[r²SCAN] CrRh6Cu (space group P4/mmm): E above hull = 31 meV atom⁻¹, crystal binding energy relative to isolated atoms = 5.05 eV/atom, total DOS at the Fermi energy = 1.02 per eV per atom, unrenormalised electronic heat capacity coefficient = 19.28 mJ/(mol K²), density ρ = 11.36 g/cm3
[r²SCAN] LaMg2Ag (space group Cmcm): E above hull = 0.0 meV atom⁻¹, crystal binding energy relative to isolated atoms = 2.79 eV/atom, total DOS at the Fermi energy = 0.58 per eV per atom, unrenormalised electronic heat capacity coefficient = 5.48 mJ/(mol K²), density ρ = 4.84 g/cm3